{"formula": "HfZr₃Ni₂", "sg": "No. 99", "xc": "DFT-r2SCAN", "electron count per formula unit in the interstitial region": 0.39}
{"formula": "Y₃O₃Te", "sg": "No. 148", "xc": "DFT-r2SCAN", "electron count per formula unit in the interstitial region": 0.12}
{"formula": "Mg14MnZn", "sg": "P-6m2", "xc": "DFT-r2SCAN", "electron count per formula unit in the interstitial region": 1.71}
{"formula": "Sc3Ni2Al", "sg": "Fd-3m", "xc": "DFT-r2SCAN", "electron count per formula unit in the interstitial region": 0.66}